Computed values

| crystal | space group | method | result |
|---|---|---|---|
| rhombohedral BaPt(BO3)2 | R-3 | r2SCAN | αe 3.83; Eb (electron polaron) 178 meV; electron polaron effective mass 5.2 m_0; hole–LO-phonon Fröhlich coupling αh 4.13; hole polaron stabilization energy 195 meV; averaged LO-phonon energy ELO 44 meV |
| orthorhombic CsAgBr2 | Cmcm | r²SCAN+rVV10 and r²SCAN | αe 2.83; Eb (electron polaron) 40 meV; electron polaron effective mass 0.58 m_0; hole–LO-phonon Fröhlich coupling αh 6.86; averaged LO-phonon energy ELO 14 meV |
| rhombohedral La3BiO6 | R-3 | r2SCAN | αe 6.73; hole–LO-phonon Fröhlich coupling αh 7.26; averaged LO-phonon energy ELO 42 meV |
| tetragonal ScGeSbO6 | P4_2nm | r2SCAN | αe 1.35; Eb (electron polaron) 112 meV; electron polaron effective mass 0.48 m_0; hole–LO-phonon Fröhlich coupling αh 2.88; hole polaron stabilization energy 245 meV; polaron-renormalised hole mass 3.2 m_0 |
| K2PO3F | Pnma | r2SCAN | αe 4.39; Eb (electron polaron) 172 meV; electron polaron effective mass 1.6 m_0; hole–LO-phonon Fröhlich coupling αh 12.1; averaged LO-phonon energy ELO 37 meV |
| trigonal MgSb4Te7 | P-3m1 | r²SCAN+rVV10 and r²SCAN | αe 0.333; Eb (electron polaron) 5.5 meV; electron polaron effective mass 0.30 m_0; hole–LO-phonon Fröhlich coupling αh 0.298; hole polaron stabilization energy 5.0 meV; polaron-renormalised hole mass 0.16 m_0 |
| rhombohedral CsBe2(BO3)F2 | R32 | r2SCAN | αe 3.30; Eb (electron polaron) 173 meV; electron polaron effective mass 1.0 m_0; hole–LO-phonon Fröhlich coupling αh 9.55; averaged LO-phonon energy ELO 50 meV |
| rhombohedral NaBa3BiO6 | R-3c | r2SCAN | αe 2.45; Eb (electron polaron) 124 meV; electron polaron effective mass 0.96 m_0; hole–LO-phonon Fröhlich coupling αh 5.00; hole polaron stabilization energy 265 meV |
| triclinic CaMgP2O7 | P-1 | r2SCAN | αe 2.72; Eb (electron polaron) 180 meV; electron polaron effective mass 0.88 m_0; averaged LO-phonon energy ELO 64 meV |
| triclinic C6H12CaO14P2 | P-1 | r²SCAN+rVV10 and r²SCAN | αe 7.92; averaged LO-phonon energy ELO 56 meV |
| BaMgO2 | P4/nmm | r2SCAN | αe 2.68; Eb (electron polaron) 144 meV; electron polaron effective mass 0.93 m_0; averaged LO-phonon energy ELO 52 meV |
| orthorhombic NaB(OH)4 | P2_12_12_1 | r2SCAN | αe 3.10; Eb (electron polaron) 202 meV; electron polaron effective mass 1.0 m_0; hole–LO-phonon Fröhlich coupling αh 14.0; averaged LO-phonon energy ELO 62 meV |
| tetragonal SrCaMg2F8 | I-4 | r2SCAN | αe 5.76; averaged LO-phonon energy ELO 40 meV |
| triclinic Sr2B5O9(OH)·H2O | P1 | r2SCAN | αe 3.08; Eb (electron polaron) 209 meV; electron polaron effective mass 1.1 m_0; hole–LO-phonon Fröhlich coupling αh 12.8; averaged LO-phonon energy ELO 65 meV |
| perovskite YGaO3 | Pnma | r2SCAN | αe 1.76; Eb (electron polaron) 132 meV; electron polaron effective mass 0.66 m_0; hole–LO-phonon Fröhlich coupling αh 4.34; hole polaron stabilization energy 342 meV; averaged LO-phonon energy ELO 74 meV |
| monoclinic Bi2Si2O7 | C2/m | r2SCAN | αe 2.70; Eb (electron polaron) 165 meV; electron polaron effective mass 1.3 m_0; hole–LO-phonon Fröhlich coupling αh 3.07; hole polaron stabilization energy 189 meV; polaron-renormalised hole mass 1.9 m_0 |
| trigonal Li2SrSiO4 | P3_121 | r2SCAN | αe 2.73; Eb (electron polaron) 187 meV; electron polaron effective mass 1.1 m_0; hole–LO-phonon Fröhlich coupling αh 7.01; averaged LO-phonon energy ELO 66 meV |
| aluminogermanate sodalite Li4Al3Ge3O12I | - | r2SCAN | αe 1.97; Eb (electron polaron) 134 meV; electron polaron effective mass 0.69 m_0; averaged LO-phonon energy ELO 66 meV |
| monoclinic Ba2ZnO3 | C2/c | r2SCAN | αe 2.08; Eb (electron polaron) 105 meV; electron polaron effective mass 0.62 m_0; averaged LO-phonon energy ELO 49 meV |
| hexagonal ZnS | P6_3mc | r2SCAN | αe 0.525; Eb (electron polaron) 22 meV; electron polaron effective mass 0.21 m_0 |